Computed values

Calculations on Ag5PS4Br2 [Amm2] with r²SCAN yield a distance to the next valence band of 0.06 eV.
Calculations on P on N's site in Ca(N3)2 [Fddd] (site 16g at 0.12 0.12 0.5) with r2SCAN with HSE06 band edges yield a zero phonon line (hole capture at charge -1) of 2.98 eV, a relaxation energy (hole capture at charge -1) of 1.55 eV, a mean phonon energy (hole capture at charge -1) of 74 meV, a lower bound on the Huang Rhys factor (hole capture at charge -1) of 20.9, a classical barrier to nonradiative capture (hole capture at charge -1) of 0.33 eV and an emission peak if radiative (hole capture at charge -1) of 1.43 eV.
With r2SCAN+rVV10, we obtain for K2CaCuBr5 [Cmc21] a hole mass (along a) of 1.2 m_e and a hole mass (along c) of 3.2 m_e.
Calculations on MgZnMo2N4 [P-3m1] (under uniaxial strain of -3.6% in the [0001] direction) with r²SCAN yield a lattice constant a of 2.917 Å, a lattice constant c of 10.44 Å, a density of 7.283 g/cm³, a mean distance to the nearest neighbour of 2.121 Å, a shortest distance from Mo to its first shell of neighbours of 2.109 Å and a longest distance from Mo to its first shell of neighbours of 2.119 Å.
Calculations on Gd2Tl [P63/mmc] with r²SCAN yield a states at Fermi level with spin-orbit coupling of 0.84 per eV per atom.
With r²SCAN, we obtain for Ba2CuIrO6 [I4/m] a calculated band gap of 0.54 eV.
Calculations on Ca2Zn2Ge [C2/m] with r²SCAN yield a shear modulus of 32.6 GPa, a Young's modulus of 79.8 GPa, a Poisson ratio of 0.23, a density of 4.17 g/cm³, a hydrostatic bulk modulus of 48.0 GPa and a universal anisotropy index of 0.19.
Calculations on HgZnS2 [Pmn21] with r²SCAN yield a strongest Raman line of 260 cm-1, a strongest Raman line percent of area of 21, a strongest Raman line efficiency of 560 ×10⁻⁹ per cm per sr, a total Raman efficiency of 2700 ×10⁻⁹ per cm per sr and a mean electronic permittivity of 7.09.
With r²SCAN, we obtain for Sr10Mg5W2Mo3O30 [C2/m] an electron mass (along b) of 0.92 m_e and an electron mass (along a) of 1.0 m_e.
Calculations on BeB2O4 [R-3] (temperature: 300, mass of: Be, mass: 28.0) with Boltzmann equation in r2SCAN, with Be's mass set to 28 yield a mean lattice thermal conductivity at 300 K by the Boltzmann equation in r2SCAN, with one element's mass changed of 69.48 W/(m K), a lattice thermal conductivity in its best direction at 300 K by the Boltzmann equation in r2SCAN, with one element's mass changed of 89.93 W/(m K), a lattice thermal conductivity in its worst direction at 300 K by the Boltzmann equation in r2SCAN, with one element's mass changed of 59.26 W/(m K), a ratio of the best direction's lattice thermal conductivity to the worst's at 300 K by the Boltzmann equation in r2SCAN, with one element's mass changed of 1.52, a mean lattice thermal conductivity with one isotope of each element at 300 K by the Boltzmann equation in r2SCAN, with one element's mass changed of 69.95 W/(m K) and a mean width of the phonons, as a share of their frequency, at 300 K by the Boltzmann equation in r2SCAN, with one element's mass changed of 0.36 %.
Calculations on KLiLu2O4 [R3m] (compare: mixture) with LDA yield a calculated band gap in LDA of 3.13 eV.
Calculations on HfZrS3 [C2/m] with r²SCAN yield a nearest neighbours (Hf–S) of 2.50 Å and a nearest neighbours (Zr–S) of 2.56 Å.